Zr$_{2}$CdNaF$_{11}$ in C2/m
functional: r²SCAN
electrons per atom (filled shells, Cd 4d): 9.9
band centre from the valence band top (filled shells, Cd 4d): -4.11 eV
electrons per atom (filled shells, Zr 4d): 1.5
band centre from the valence band top (filled shells, Zr 4d): -2.77 eV
electrons per atom (filled shells, F 2p): 5.6
band centre from the valence band top (filled shells, F 2p): -1.65 eV

ZnIr$_{4}$Nb$_{3}$ in P4/mmm
functional: r²SCAN
electrons per atom (filled shells, Nb 4d): 4.1
band centre from the Fermi level (filled shells, Nb 4d): -2.80 eV
electrons per atom (filled shells, Ir 5d): 8.0
band centre from the Fermi level (filled shells, Ir 5d): -3.07 eV
electrons per atom (filled shells, Zn 3d): 10
band centre from the Fermi level (filled shells, Zn 3d): -7.11 eV

Mg14CoMnO16 in Pmmm
functional: r2SCAN+U
electrons per atom (filled shells, Co 3d): 7.2
band centre from the valence band top (filled shells, Co 3d): -3.42 eV
electrons per atom (filled shells, Mn 3d): 5.2
band centre from the valence band top (filled shells, Mn 3d): -2.59 eV
electrons per atom (filled shells, O 2p): 5.5
band centre from the valence band top (filled shells, O 2p): -3.99 eV

Pu$_{2}$CeCs$_{3}$Te$_{6}$ in C2/m
functional: r2SCAN+rVV10
electrons per atom (filled shells, Cs 5p): 6.0
band centre from the valence band top (filled shells, Cs 5p): -9.17 eV
electrons per atom (filled shells, Ce 5d): 1.7
electrons per atom (filled shells, Ce 4f): 1.2
band centre from the valence band top (filled shells, Ce 4f): -0.14 eV
electrons per atom (filled shells, Pu 6d): 2.0

NdBi in Fm-3m
functional: r2SCAN+rVV10
electrons per atom (filled shells, Nd 5d): 2.0
electrons per atom (filled shells, Bi 6s): 1.6
band centre from the Fermi level (filled shells, Bi 6s): -10.57 eV
electrons per atom (filled shells, Bi 6p): 3.8
band centre from the Fermi level (filled shells, Bi 6p): -2.04 eV

HfKPS$_{5}$ in C2/m
functional: r2SCAN+rVV10
electrons per atom (filled shells, K 3p): 6.0
band centre from the valence band top (filled shells, K 3p): -12.63 eV
electrons per atom (filled shells, Hf 5d): 2.6
electrons per atom (filled shells, P 3p): 2.8
electrons per atom (filled shells, S 3p): 4.6
band centre from the valence band top (filled shells, S 3p): -2.03 eV

Ru2VGa in P4/mmm
functional: r²SCAN
electrons per atom (filled shells, Ga 4p): 2.2
band centre from the Fermi level (filled shells, Ga 4p): -4.35 eV

TiIrPtGa in I-4m2
functional: r²SCAN
electrons per atom (filled shells, Ga 4s): 1.2
band centre from the Fermi level (filled shells, Ga 4s): -8.04 eV
electrons per atom (filled shells, Ga 4p): 2.5
band centre from the Fermi level (filled shells, Ga 4p): -4.56 eV